Computed values

formula	symmetry	system	theory	remark	result	experimental value
GaN covered by ZrO1.22N0.52	-	-	r²SCAN	a learned potential made the glass	insulator mass density ρ 5.44 g/cc; optical permittivity of the dielectric 5.66	-
Mg5Zn	Cm, no. 8	-	r²SCAN	-	density of states at the Fermi energy 0.33 per eV per atom	-
CrO6TlW	P312, no. 149	-	r2SCAN+U	-	W 5d electron count per atom (filled states) 2.9; barycentre of the filled part of the W 5d band referenced to the valence band edge Ev -5.16 eV; O 2p electron count per atom (filled states) 4.9; barycentre of the filled part of the O 2p band referenced to the valence band edge Ev -3.42 eV	-
Cu2MgSiTe4	I-42m, no. 121	-	r2SCAN with spin–orbit coupling	The undoped crystal's own electrons and holes change the coefficient by 10 μV/K or more up to 10¹⁸ per cm³ at 900 K, and the second set's often at heavier doping and lower temperature too. Those values hang on the gap, and on giving electrons and holes the same relaxation time. r2SCAN usually makes a gap too narrow. HSE06 gives these bands a gap of 1.37 eV	S (undoped, τ ∝ 1/DOS, 600 K) -112 uV/K; S (undoped, τ ∝ 1/DOS, 900 K) -4 uV/K	-
KBO2	I-42d	-	r²SCAN	-	lattice parameter a 4.853 angstrom; c 6.796 angstrom; mass density 3.400 g/cc; average distance from each atom to its closest neighbor 1.789 angstrom; mean nearest-neighbour (NN) distance of potassium for a coordination number of 26 3.011 angstrom	KBO2 (R-3c): density 2.3 g/cm³ (298 K)
Co3Si5	R-3m, no. 166	double counting: fixed, bands: r2scan, kelvin: 600	r2SCAN+DMFT at 600 K with a fixed double counting	-	relative DMFT spectral weight of the magnetic ions at the poorer gap edge (taken as 0 for no gap or a gap set by a wide band) 0.00 %	-
Os2TiSi	Fm-3m	-	r²SCAN	-	ΔHf -0.70 eV/atom	-
SeO2	P42/mbc	-	r2SCAN+rVV10	-	K/G 2.15; longitudinal wave velocity 3.47 km/s; sound velocity vT (shear mode) 1.86 km/s; average sound velocity 2.07 km/s; Debye temperature θD 253 K; minimum lattice thermal conductivity 0.67 W/(m·K)	-
RbAgPuTe2S	P21/m	-	HSE	-	theoretical bandgap energy 0.00 eV	-
Bi2Zr	C2/m, no. 12	-	r2SCAN+rVV10	-	σ_abs/V for a small spherical nanoparticle in water at λ = 400–700 nm 11 μm²/μm³; σ_abs/V for a small spherical nanoparticle in water at λ = 700–1350 nm 4.9 μm²/μm³	-
Cu2GaSe2Te	Cc, no. 9	-	HSE	-	bandgap calculated with spin–orbit coupling (SOC) 0.00 eV	-
Cu2LaO2Se2Y	P4mm, no. 99	-	r²SCAN	-	O quadrupolar coupling magnitude 0.844 MHz; highest NQR transition frequency for O 0.253 MHz	-
AlSc3	P6_3/mmc, no. 194	-	r²SCAN	-	3d-projected local density of states at the Fermi level per eV per scandium atom 1.02; 3p-projected local density of states at the Fermi level per eV per aluminum atom 0.18	-
Co5MoTi6 (001) surface	Immm, no. 71	-	r²SCAN	-	surface energy γ 2.34 J/m²	-
Ti6Pt7Al16	Fm-3m	(110) surface, ending in TiAl2 (out of Ti2Al2) over 2 Al	r²SCAN	-	E_vac − EF 4.52 eV	-
GeTa	P2_13, no. 198	-	r²SCAN	-	averaged Ta self-IFC 219 N/m; averaged Ge self-IFC 169 N/m	-
CoNiRh	P2_1/m, no. 11	-	r²SCAN	-	Drude plasma energy ħΩ_p 5.42 eV; Fermi velocity vF (rms) 3.76 ×10⁵ m/s; ρ0 × λ 7.64 ×10⁻¹⁶ Ω m²; minimum plasma frequency 4.59 eV; max. plasma freq. 6.31 eV; product of resistivity and electron mean free path along the most favourable axis 5.43 ×10⁻¹⁶ Ω m²	-
Au3Fe	P4/mmm, no. 123	-	PBEsol+DMFT at 600 K with a fixed double counting	-	relative DMFT spectral weight of the magnetic ions at the poorer gap edge (taken as 0 for no gap or a gap set by a wide band) 0.00 %	-
AsSe2	C2/m	-	rev-vdW-DF2	-	volume 24.5 Å3/atom	-
InGaAl2O6	R-3	-0.5% uniaxial strain along [0001]	r²SCAN	-	total energy per atom referenced to zero strain 0.225 meV atom⁻¹; uniaxial stress σ (positive in tension) -1.380 GPa	-
MgNi4O8	R-3m, no. 166	-	r2SCAN+U	-	G 74 GPa; modulus of elasticity 183 GPa	-
AgCuIn8Ni2	P422, no. 89	-	r²SCAN	-	density of states within about 0.4 eV of the Fermi energy 0.424 states/eV per atom	-
La3YO6	Ia-3	-	r²SCAN	-	average linear thermal expansion coefficient at 300 K 7.5 ×10⁻⁶ K⁻¹; mean αL (300–1000 K) 8.4 ×10⁻⁶ K⁻¹; fully quasi-harmonic thermal expansion coefficient at 300 K 7.8 ×10⁻⁶ K⁻¹; mean Gruneisen coefficient γ(300 K) 1.34; (∂P/∂T)_V at 300 K 2.7 MPa/K; volumetric expansion from zero-point vibrations relative to the static lattice 0.54 % of volume	-
Y2Au5Ga3	Cmc21	-	r²SCAN	-	density of states at the Fermi energy 0.41 per eV per atom	-
HgCd3S4	Pmn21	-	GW (G0W0@r2SCAN)	-	theoretical bandgap energy 1.90 eV	-
HfMgPdPt	F-43m, no. 216	-	GGA-PBEsol	-	ΘD (elastic) 246.4 K	-
LuOAt	P4/nmm	-	r2SCAN+rVV10	-	average Bader charge of Lu 2.11 e; average Bader charge of O -1.43 e; average Bader charge of At -0.68 e	-
InMg5Sc2	Amm2, no. 38	-	r²SCAN	-	unscreened Drude plasma energy 3.60 eV; minimum Drude plasma frequency over polarization directions 3.46 eV; lowest plasmon energy ħω_pl 11.88 eV; plasmonic FOM (−Re ε/Im ε) at 633 nm 0.37; solar absorptance of an opaque sample 38 %; T_vis of a 10 nm film 27 %	-
GaGe2Sc	P4/mmm, no. 123	-	r²SCAN	-	volume 17.7 Å3/atom	-
AgCa2Sn2	C2/m, no. 12	-	r²SCAN	-	Ag–Sn nearest-neighbor distance 2.76 angstrom; Ca–Sn nearest-neighbor distance 3.28 angstrom	-
C12H20BPSi	P2_1, no. 4	-	r2SCAN+rVV10	-	me* (DOS) 4.2 m0; 300 K effective density of conduction-band states NC 2.2e+20 cm^-3; ΔE to next CB 0.09 eV; valence-band hole effective mass 4.2 m0; hole DOS effective mass 4.0 m0; VB effective density of states at 300 K 2e+20 cm^-3	-
CrCuSe4Sn	Imma, no. 74	-	r²SCAN	-	c-axis electron effective mass 0.44 m0; effective mass of electrons along the crystallographic b axis 0.57 m0; effective electron mass in the a direction 0.60 m0	-